formula	space group	case	theory	remark	result
infinite-layer SrFeO2	P4/mmm	element: Fe	r2SCAN+U+V (U and V by linear response)	-	maximum local magnetic moment (r2SCAN+U+V) 3.39 μB
LiI	Fm-3m	+2% uniaxial strain along [001]	MACE-MPA-0 (machine-learned potential)	-	lowest optical phonon frequency at Γ (imaginary shown as negative) -36.57 cm^-1
PN2H	P2_12_12_1	-	r²SCAN	-	volume 9.7 Å³/atom
VMnLiO5	P-1	-	GGA-PBEsol	-	crystallographic density Dx 3.34 g/cm³
AgRhIr2	P3m1	-	GGA-PBEsol	-	ΘD (elastic) 349.7 K
AlP	I-4m2	substitutional Pb impurity at the Al site (Pb_Al), under -2% of biaxial strain in the (001) plane, 1 in 16	GGA-PBE	doubtful: the moment doesn't fit the electron count, so bands are partly filled on this k-mesh	net spin magnetization integrated over the cell 0.774 μB; largest local spin magnetic moment μ_spin 0.092 μB
Cu2MgGe	Fm-3m	-	r²SCAN	-	volume 14.0 Å³/atom
PuAsSe	P4/nmm	-	GGA-PBEsol	-	net spin moment 1.59 μB per atom
Ga2OSe2	Cm	-	HSE	-	calculated direct gap Eg^dir 3.01 eV
TaZrC2	P4/nmm	-	GGA-PBEsol	-	average DOS within approximately ±0.2 eV of the Fermi level 0.236 states/eV per atom
wurtzite MgSe	P6_3mc	-	r2SCAN, for one domain at 0 K	-	abs(d33) 10.1 pC/N
GaInAu	P4/nmm	-	r²SCAN	-	calculated band gap 0.00 eV
ZrVO7P	R-3	-	r²SCAN	-	ε∞ 3.15; frequency of the lowest-lying optical mode 28 cm^-1; ω_max(Γ) with LO–TO splitting 1174 cm^-1; highest principal index of refraction 1.77; maximum principal value of the zirconium Born effective charge tensor 7.59 e
Zn3Os2	R-3m	-	the learned potential PET-MAD, at its own relaxed structure and not DFT's	-	volume per atom (ML potential) 14.04 Å³/atom; formation energy calculated with a machine-learned force field (MLFF) 0.044 eV per atom; machine-learning force field (MLFF) energy above rival phases 84 meV per atom
YbZnAlH	P4/nmm	-	GGA-PBEsol	-	electrical resistivity of a square nanowire 8 nm wide at 300 K 20.7 μΩ-cm
Ti2Nb2As3	I213	-	GGA-PBEsol	-	net spin moment 0.00 μB per atom